DFT results

| Formula | Space group | Method | Result |
|---|---|---|---|
| CsCrW₂O₈ | P3̄m1 | r2SCAN+U | hole effective mass in the ab plane 3.3 mₑ |
| dipotassium hexafluororhenate (K₂ReF₆) | P3̄m1 | r²SCAN | hole effective mass in the ab plane 14 mₑ |
| CsKNpCl₆ | P3̄1c | r2SCAN+rVV10 | hole effective mass along the c axis 12 mₑ |
| Ca2Ga2Se2S3 | P-3m1 | r2SCAN+rVV10 | hole effective mass in the ab plane 0.94 mₑ |